DFT results

According to PBE, CrMnAs2 in Pmc21 (remark: doubtful: it relaxed to a cell whose proportions differ from the given one's by over 8%) has a unit cell volume of 135.8 Å³ and a number of formula units Z of 2.

According to HSE06, Li2MgO2 in P-3m1 has a unit cell volume of 42.00 Å³ and a number of atoms in the cell of 5.

According to r2SCAN, HfCu2Si2 in I4/mmm has a volume of the unit cell of 140.2 Å³ and a number of atoms in the cell of 10.

At the r2SCAN level, In3GaTeSe3 in R3m shows a volume of the conventional unit cell (hexagonal axes, 24 atoms) of 745.2 Å³.

At the r2SCAN level, ScZrP2 in R-3m shows a cell volume (hexagonal axes) of 223.0 Å³ and a number of formula units Z of 3.

At the r2SCAN level, Cs2MgH4 in I4/mmm shows a cell volume V (14 atoms) of 273.4 Å³.

At the r2SCAN level, HoCuPb in P63mc shows a volume of the conventional unit cell (Z = 2) of 131.8 Å³.

According to PET-OMat-S (machine-learned potential), Y2CuGa8 in P4/mmm has a unit cell volume of 208.5 Å³ and a number of atoms in the cell of 11.

At the r2SCAN level, CaNi2AlGa in I-4m2 shows a unit cell volume (10 atoms) of 164.2 Å³.

At the PET-OMAD-S (machine-learned potential) level, LiRhIn2 in Fm-3m shows a volume of the conventional unit cell (Z = 4) of 265.1 Å³.

According to PBE, W3GeSi5 in Imm2 has a unit-cell volume of 251.4 Å³ and a number of formula units Z of 2.

At the HSEsol level, beta-NaFeO2 shows a cell volume V of 212.3 Å³ and a number of atoms in the cell of 16.

According to HSE06, BaMg2Sb2 in P-3m1 has a volume of the conventional unit cell (5 atoms) of 162.2 Å³ and a volume per atom of 32.44 Å³.

At the vdW-DF3-opt1 level, La4Au3Li in P4/mmm shows a cell volume V of 212.2 Å³, a number of formula units Z of 1 and a volume per atom of 26.52 Å³.

According to PBE, orthorhombic PtSi in Pnma has a volume of the unit cell of 123.1 Å³ and a number of formula units Z of 4.

According to r²SCAN+rVV10, CuAs2F8 in C2/m has a unit cell volume of 331.3 Å³ and a number of formula units Z of 2.

According to PET-OMAD-S (machine-learned potential), Al2B4SbPAs4 in Cm has a volume of the unit cell (24 atoms) of 399.1 Å³.

At the PBE+D3(BJ) level, SbBP2 in P-3m1 shows a volume of the unit cell of 135.0 Å³ and a number of atoms in the cell of 8.

At the r2SCAN level, Mn3Se2 in P4mm (remark: doubtful) shows a conventional cell volume (Z = 1) of 102.7 Å³.

At the MACE-MPA-0 (machine-learned potential) level, Ni2Cu in I41/amd shows a volume of the conventional unit cell of 270.2 Å³, a number of atoms in the cell of 24 and a volume per atom of 11.26 Å³.

According to PET-MAD-S 1.6 (machine-learned potential), ZnCd3Te4 in P-43m has a volume of the unit cell of 267.1 Å³, a number of formula units Z of 1 and a volume per atom of 33.39 Å³.

According to LDA, W in Im-3m has a conventional cell volume of 30.94 Å³, a number of atoms in the cell of 2 and a volume per atom of 15.47 Å³.

According to r2SCAN, Li3AgH4S4 in P2 has a unit cell volume (Z = 1) of 194.6 Å³.

At the SevenNet-0 (machine-learned potential) level, alpha-Ti3O5 shows a unit-cell volume of 376.5 Å³ and a number of formula units Z of 4.